DFT results

Formula & Space group & Functional & Result \\
\hline
Ca5Al & Cmmm & DFT-r2SCAN & imaginary part of the interband dielectric function at 3 eV 3.7; imaginary part of the interband dielectric function at 5 eV 2.9 \\
Y$_{8}$RhGa$_{2}$ & C2/m & DFT-r2SCAN & imaginary part of the interband dielectric function at 0.5 eV 56; imaginary part of the interband dielectric function at 0.75 eV 44; imaginary part of the interband dielectric function at 1 eV 37; imaginary part of the interband dielectric function at 1.25 eV 27; imaginary part of the interband dielectric function at 1.5 eV 24; imaginary part of the interband dielectric function at 2 eV 18 \\
DyNi2B2 & C2/c & DFT-r2SCAN & imaginary part of the interband dielectric function at 0.5 eV 58; imaginary part of the interband dielectric function at 0.75 eV 40; imaginary part of the interband dielectric function at 1 eV 31; imaginary part of the interband dielectric function at 1.25 eV 23; imaginary part of the interband dielectric function at 1.5 eV 22; imaginary part of the interband dielectric function at 2 eV 15 \\
Y2ZnBi4 & P-4m2 & r2SCAN+rVV10 & imaginary part of the interband dielectric function at 0.5 eV 46; imaginary part of the interband dielectric function at 0.75 eV 21; imaginary part of the interband dielectric function at 1 eV 17; imaginary part of the interband dielectric function at 1.25 eV 15; imaginary part of the interband dielectric function at 1.5 eV 16; imaginary part of the interband dielectric function at 2 eV 18 \\
Mg$_{5}$Rh$_{6}$As & Immm & DFT-r2SCAN & imaginary part of the interband dielectric function at 3 eV 11; imaginary part of the interband dielectric function at 5 eV 7.0 \\
PtAu$_{2}$Sn$_{2}$Bi$_{2}$ & C2/m & DFT-r2SCAN & imaginary part of the interband dielectric function at 3 eV 9.9; imaginary part of the interband dielectric function at 5 eV 4.4 \\
La$_{3}$Mg$_{3}$IrPd$_{2}$ & P$\bar{6}$2m & DFT-r2SCAN & imaginary part of the interband dielectric function at 3 eV 12; imaginary part of the interband dielectric function at 5 eV 6.7 \\
TiIrPtZn & F-43m & DFT-r2SCAN & imaginary part of the interband dielectric function at 3 eV 23; imaginary part of the interband dielectric function at 5 eV 11 \\